With r²SCAN+SOC, we obtain for monoclinic Cd2OS (space group Cm, no. 8) (remark: The undoped crystal's own electrons and holes change the coefficient by 10 μV/K or more up to 10¹⁸ per cm³ at 600 K and up to 10¹⁹ at 900 K, and the second set's often at heavier doping and lower temperature too. Those values, of which some even have their sign reversed, hang on the gap, and on giving electrons and holes the same relaxation time. r2SCAN usually makes a gap too narrow. HSE06 gives these bands a gap of 1.19 eV) a undoped conductivity over relaxation time (third, 300 K) of 4.2e-05 ×10¹⁸ per Ω m s, a undoped conductivity over relaxation time (third, 600 K) of 0.026 ×10¹⁸ per Ω m s and a undoped conductivity over relaxation time (third, 900 K) of 0.27 ×10¹⁸ per Ω m s.

Calculations on hexagonal CaCuAs (space group P63/mmc, no. 194) with HSE06+SOC yield a undoped conductivity over relaxation time (300 K) of 0.00033 ×10¹⁸ per Ω m s, a undoped conductivity over relaxation time (600 K) of 0.088 ×10¹⁸ per Ω m s and a undoped conductivity over relaxation time (900 K) of 0.77 ×10¹⁸ per Ω m s.

With HSE06+SOC, we obtain for tetragonal Ba2Ca2BiPO (space group I4mm, no. 107) a undoped conductivity over relaxation time (a, 300 K) of 0.0014 ×10¹⁸ per Ω m s, a undoped conductivity over relaxation time (a, 600 K) of 0.14 ×10¹⁸ per Ω m s, a undoped conductivity over relaxation time (a, 900 K) of 0.77 ×10¹⁸ per Ω m s, a undoped conductivity over relaxation time (c, 300 K) of 0.00010 ×10¹⁸ per Ω m s, a undoped conductivity over relaxation time (c, 600 K) of 0.0090 ×10¹⁸ per Ω m s and a undoped conductivity over relaxation time (c, 900 K) of 0.043 ×10¹⁸ per Ω m s.

With HSE06+SOC, we obtain for tetragonal Ba5Sn3 (space group I4/mcm, no. 140) a undoped conductivity over relaxation time (a, 300 K) of 9.2 ×10¹⁸ per Ω m s, a undoped conductivity over relaxation time (a, 600 K) of 14 ×10¹⁸ per Ω m s, a undoped conductivity over relaxation time (a, 900 K) of 19 ×10¹⁸ per Ω m s, a undoped conductivity over relaxation time (c, 300 K) of 5.1 ×10¹⁸ per Ω m s, a undoped conductivity over relaxation time (c, 600 K) of 5.7 ×10¹⁸ per Ω m s and a undoped conductivity over relaxation time (c, 900 K) of 6.7 ×10¹⁸ per Ω m s.

Calculations on ZnIr2S4 (space group Fd-3m) with r²SCAN+SOC (remark: The undoped crystal's own electrons and holes change the coefficient by 10 μV/K or more up to 10¹⁸ per cm³ at 900 K, and the second set's often at heavier doping and lower temperature too. Those values hang on the gap, and on giving electrons and holes the same relaxation time. r2SCAN usually makes a gap too narrow. HSE06 gives these bands a gap of 2.13 eV) yield a undoped conductivity over relaxation time (900 K) of 0.013 ×10¹⁸ per Ω m s.

Calculations on orthorhombic TiPtSi (space group Pnma, no. 62) with r²SCAN+SOC (remark: The undoped crystal's own electrons and holes change the coefficient by 10 μV/K or more up to 10²¹ per cm³ at 300 K, up to 10²¹ at 600 K and up to 10²¹ at 900 K, and the second set's often at heavier doping and lower temperature too. Those values hang on the overlap, and on giving electrons and holes the same relaxation time. HSE06 gives these bands no gap) yield a undoped conductivity over relaxation time (300 K) of 20 ×10¹⁸ per Ω m s, a undoped conductivity over relaxation time (600 K) of 27 ×10¹⁸ per Ω m s and a undoped conductivity over relaxation time (900 K) of 34 ×10¹⁸ per Ω m s.

With HSE06+SOC, we obtain for BiInTe (space group Pnma) a undoped conductivity over relaxation time (300 K) of 0.0017 ×10¹⁸ per Ω m s, a undoped conductivity over relaxation time (600 K) of 0.16 ×10¹⁸ per Ω m s and a undoped conductivity over relaxation time (900 K) of 0.97 ×10¹⁸ per Ω m s.

Calculations on tetragonal YBi2O4F (space group P4/mmm, no. 123) with r²SCAN+SOC yield a undoped conductivity over relaxation time (900 K) of 0.00060 ×10¹⁸ per Ω m s.

Calculations on triclinic ordered GeSe0.25S0.75 (space group P-1, no. 2) with r²SCAN+SOC (remark: The undoped crystal's own electrons and holes change the coefficient by 10 μV/K or more up to 10¹⁸ per cm³ at 900 K, and the second set's often at heavier doping and lower temperature too. Those values hang on the gap, and on giving electrons and holes the same relaxation time. r2SCAN usually makes a gap too narrow. HSE06 gives these bands a gap of 1.60 eV) yield a undoped conductivity over relaxation time (600 K) of 5e-05 ×10¹⁸ per Ω m s and a undoped conductivity over relaxation time (900 K) of 0.0060 ×10¹⁸ per Ω m s.

Calculations on Cu2GeO3 (space group Cc) with r²SCAN+SOC (remark: The undoped crystal's own electrons and holes change the coefficient by 10 μV/K or more up to 10¹⁸ per cm³ at 300 K, up to 10²⁰ at 600 K and up to 10²¹ at 900 K, and the second set's often at heavier doping and lower temperature too. Those values, of which some even have their sign reversed, hang on the gap, and on giving electrons and holes the same relaxation time. r2SCAN usually makes a gap too narrow. HSE06 gives these bands a gap of 1.53 eV) yield a undoped conductivity over relaxation time (300 K) of 0.0087 ×10¹⁸ per Ω m s, a undoped conductivity over relaxation time (600 K) of 0.48 ×10¹⁸ per Ω m s and a undoped conductivity over relaxation time (900 K) of 2.3 ×10¹⁸ per Ω m s.

Calculations on monoclinic Cu2MgSiTe3S (space group Cm, no. 8) with HSE06+SOC yield a undoped conductivity over relaxation time (best conducting, 900 K) of 0.00034 ×10¹⁸ per Ω m s, a undoped conductivity over relaxation time (second, 900 K) of 0.00019 ×10¹⁸ per Ω m s and a undoped conductivity over relaxation time (third, 900 K) of 0.00017 ×10¹⁸ per Ω m s.

With r²SCAN+SOC, we obtain for trigonal MgGeSe2 (space group P-3m1, no. 164) (remark: The undoped crystal's own electrons and holes change the coefficient by 10 μV/K or more up to 10¹⁸ per cm³ at 900 K, and the second set's often at heavier doping and lower temperature too. Those values hang on the gap, and on giving electrons and holes the same relaxation time. r2SCAN usually makes a gap too narrow. HSE06 gives these bands a gap of 1.33 eV) a undoped conductivity over relaxation time (a, 600 K) of 0.00014 ×10¹⁸ per Ω m s, a undoped conductivity over relaxation time (a, 900 K) of 0.0099 ×10¹⁸ per Ω m s, a undoped conductivity over relaxation time (c, 600 K) of 0.00011 ×10¹⁸ per Ω m s and a undoped conductivity over relaxation time (c, 900 K) of 0.012 ×10¹⁸ per Ω m s.

With r²SCAN+SOC, we obtain for monoclinic SnSe3 (space group P21/m, no. 11) (remark: The undoped crystal's own electrons and holes change the coefficient by 10 μV/K or more up to 10²⁰ per cm³ at 300 K, up to 10²⁰ at 600 K and up to 10²¹ at 900 K, and the second set's often at heavier doping and lower temperature too. Those values hang on the overlap, and on giving electrons and holes the same relaxation time. r2SCAN can close a real gap. HSE06 gives these bands no gap) a undoped conductivity over relaxation time (third, 300 K) of 18 ×10¹⁸ per Ω m s, a undoped conductivity over relaxation time (third, 600 K) of 20 ×10¹⁸ per Ω m s and a undoped conductivity over relaxation time (third, 900 K) of 24 ×10¹⁸ per Ω m s.

Calculations on monoclinic Ag2HgSnTe2S2 (space group C2, no. 5) with r²SCAN+SOC (remark: The undoped crystal's own electrons and holes change the coefficient by 10 μV/K or more up to 10¹⁸ per cm³ at 300 K, up to 10¹⁹ at 600 K and up to 10²⁰ at 900 K, and the second set's often at heavier doping and lower temperature too. Those values, of which some even have their sign reversed, hang on the gap, and on giving electrons and holes the same relaxation time. r2SCAN usually makes a gap too narrow. HSE06 gives these bands a gap of 0.58 eV) yield a undoped conductivity over relaxation time (300 K) of 0.036 ×10¹⁸ per Ω m s, a undoped conductivity over relaxation time (600 K) of 0.51 ×10¹⁸ per Ω m s and a undoped conductivity over relaxation time (900 K) of 1.6 ×10¹⁸ per Ω m s.

Calculations on AgAlTe2 (space group I-42d) with r²SCAN+SOC yield a undoped conductivity over relaxation time (900 K) of 0.00019 ×10¹⁸ per Ω m s.

Calculations on cubic HfRhBi (space group F-43m, no. 216) with HSE06+SOC yield a undoped conductivity over relaxation time (600 K) of 0.0023 ×10¹⁸ per Ω m s and a undoped conductivity over relaxation time (900 K) of 0.051 ×10¹⁸ per Ω m s.